Computed values

| Formula | Symmetry | Theory | Remark | Result |
|---|---|---|---|---|
| Zr-Mo-Al compound Zr2Mo3Al | R-3m, No. 166 | r²SCAN+SOC | - | unit cell volume (hexagonal axes) 322.6 Å³; number of atoms in the cell 18 |
| Y2ScInN4 (yttrium scandium indium nitride) | I4/mmm, No. 139 | PBEsol | - | unit cell volume (16 atoms) 213.0 Å³ |
| HfSn2ZrS8 | C2/m | r2SCAN | - | unit cell volume 568.4 Å³; number of formula units Z 2; volume per atom 23.68 Å³ |
| W6S3O | Amm2 | rVV10 | - | unit cell volume (20 atoms) 334.1 Å³ |
| C17H12FNO | P-1, No. 2 | r²SCAN+rVV10 | - | unit cell volume (Z = 2) 602.2 Å³; volume per atom 9.410 Å³ |
| ordered KCl0.5Br0.5 | P4/mmm, No. 123 | r2SCAN | - | unit cell volume (4 atoms) 134.8 Å³; volume per atom 33.70 Å³ |
| CuAs3 (copper arsenide) | Im-3m, No. 229 | r2SCAN | - | unit cell volume 142.1 Å³; number of atoms in the cell 8; volume per atom 17.76 Å³ |
| Y2S3 | Fddd | r2SCAN | - | unit cell volume (Z = 16) 2086 Å³ |
| RbTlPdF3Br | Pm, No. 6 | SevenNet-l3i5 (machine-learned potential) | - | unit cell volume 170.5 Å³; number of atoms in the cell 7 |
| Hg2SnSe4 (mercury tin selenide) | I-4, No. 82 | r²SCAN+rVV10 | - | unit cell volume 393.7 Å³; number of atoms in the cell 14; volume per atom 28.12 Å³ |
| ScInS2 (scandium indium sulfide) | R-3m, No. 166 | HSE03 | - | unit cell volume (hexagonal axes) 273.5 Å³; number of atoms in the cell 12 |
| PbMgSSe | R3m, No. 160 | rev-vdW-DF2 | - | unit cell volume (hexagonal axes, 12 atoms) 356.6 Å³ |
| ScSbS | P21/m | r2SCAN | - | unit cell volume 148.8 Å³; number of atoms in the cell 6; volume per atom 24.80 Å³ |
| In4GaP3Sb2 | Imm2 | r2SCAN | - | unit cell volume 561.5 Å³; number of formula units Z 2; volume per atom 28.08 Å³ |
| Co4FeRu3 | Im-3m | LDA | doubtful | unit cell volume 183.6 Å³; number of formula units Z 2 |
| Pb2ZrO2Se2 | I4/mmm | PBEsol | - | unit cell volume 279.2 Å³; number of formula units Z 2 |
| Na2AuAlCl6 (sodium gold aluminum chloride) | P4/mmm, No. 123 | PBEsol | - | unit cell volume (Z = 1) 252.4 Å³; volume per atom 25.24 Å³ |
| SrSn2Se3 | P-3m1 | r²SCAN+rVV10 | - | unit cell volume (Z = 1) 170.3 Å³ |
| cubic CsSnI3 | Pm-3m | PET-OMat-S (machine-learned potential) | - | unit cell volume (Z = 1) 249.8 Å³ |
| cesium chromium triiodide (CsCrI3) | C2/c, No. 15 | r²SCAN+rVV10 | - | unit cell volume 775.2 Å³; number of formula units Z 4 |
| pyrite-type HInO2 | - | PBEsol | - | unit cell volume 151.0 Å³; number of atoms in the cell 16 |
| Ba7AlBi2O2 (barium aluminum bismuth oxide) | I4/mmm, No. 139 | MACE-MPA-0 (machine-learned potential) | - | unit cell volume (24 atoms) 864.0 Å³ |
| InGa6Sb3As4 | R3m, No. 160 | PBEsol | - | unit cell volume (hexagonal axes) 1093 Å³; number of atoms in the cell 42 |
| cubic indium nitride | - | r²SCAN+rVV10 | - | unit cell volume (Z = 4) 124.4 Å³ |